{"formula": "C18H14O2S2", "sg": "P-1, no. 2", "xc": "r2SCAN+rVV10", "conventional cell volume [Å³]": 363.6, "number of formula units Z": 1}
{"formula": "ScTi2B6", "sg": "P6/mmm, no. 191", "xc": "DFT-PBEsol", "unit-cell volume (Z = 1) [Å³]": 79.32}
{"formula": "BaAg2HfSe4", "sg": "I222, no. 23", "xc": "DFT-r2SCAN", "conventional cell volume (16 atoms) [Å³]": 455.4}
{"formula": "Pt2CuAl3", "sg": "P4/mmm, no. 123", "xc": "TM", "unit cell volume (6 atoms) [Å³]": 82.75}
{"formula": "Al3P2Sb", "sg": "Immm, no. 71", "xc": "DFT-r2SCAN", "volume of the unit cell (12 atoms) [Å³]": 222.6}
{"formula": "Chevrel-phase CuMo3S4", "sg": "P-1, no. 2", "xc": "r2SCAN+rVV10", "unit-cell volume [Å³]": 269.4, "number of atoms in the cell": 16, "volume per atom [Å³]": 16.84}
{"formula": "BaPbNb2O6", "sg": "P4/mmm, no. 123", "xc": "DFT-PBE", "volume of the unit cell [Å³]": 138.1, "number of formula units Z": 1}
{"formula": "BaMoSe3", "sg": "Pm-3m, no. 221", "xc": "r2SCAN-L", "unit cell volume (5 atoms) [Å³]": 128.8, "volume per atom [Å³]": 25.76}
{"formula": "Mn2Cu", "sg": "I4/mmm, no. 139", "xc": "DFT-r2SCAN", "unit cell volume [Å³]": 80.22, "number of atoms in the cell": 6}
{"formula": "K2BaSnI6", "sg": "R3", "xc": "PET-OMat-S+D3(BJ) (machine-learned potential)", "unit cell volume (hexagonal axes) [Å³]": 1424, "number of atoms in the cell": 30}
{"formula": "B3 zinc oxide", "xc": "DFT (LDA)", "volume of the conventional unit cell (8 atoms) [Å³]": 92.01}
{"formula": "RbCa8Ga9Ta2WSi6O42", "sg": "C2, no. 5", "xc": "r2SCANh", "volume of the unit cell [Å³]": 1719, "number of formula units Z": 2, "volume per atom [Å³]": 12.46}
{"formula": "In3BN2P2", "sg": "P3m1, no. 156", "xc": "TM", "volume of the conventional unit cell [Å³]": 134.7, "number of atoms in the cell": 8, "volume per atom [Å³]": 16.84}
{"formula": "TiNb3Co4Cu2", "sg": "Amm2", "xc": "DFT-r2SCAN", "cell volume [Å³]": 272.9, "number of formula units Z": 2, "volume per atom [Å³]": 13.65}
{"formula": "MgTiN2", "sg": "R-3m, no. 166", "xc": "optB88-vdW", "cell volume (hexagonal axes, 12 atoms) [Å³]": 120.1, "volume per atom [Å³]": 10.01}
{"formula": "Ca(SH)I", "sg": "P63mc, no. 186", "xc": "r2SCAN+rVV10", "cell volume V (Z = 2) [Å³]": 215.8}